Simulation summary

We ran r2SCAN on the Ba-Ca-Y compound BaCa2Y (P4/mmm) and found that its volume per atom is 44.7 Å^3/atom.
When the Tb-Ni-Al compound Tb2Ni2Al (Immm) is calculated with r2SCAN, the E_form is -0.54 eV/atom.
When Au2SeS (Cm) is calculated with HSE06, the computed band gap E_g is 0.57 eV.
When the La-Cu compound La2Cu (R-3m) is calculated with r2SCAN, the bulk resistivity × MFP, basal plane is 13.25 10⁻¹⁶ Ω m² and the (ρλ)_c is 8.773 10⁻¹⁶ Ω m².